| Crystal | Symmetry | System | Theory | Result |
|---|---|---|---|---|
| GeSbS | Pnna | holes | r²SCAN with spin–orbit coupling | Seebeck coefficient at 900 K (doping 1e+18 per cm³) 776 μV/K; Seebeck coefficient at 900 K (doping 1e+19 per cm³) 580 μV/K; Seebeck coefficient at 900 K (doping 1e+20 per cm³) 382 μV/K; Seebeck coefficient at 900 K (doping 1e+21 per cm³) 185 μV/K |
| ZnCa₂Sr | P4mm | - | DFT (r2SCAN) | states at the Fermi level 0.93 per eV per atom |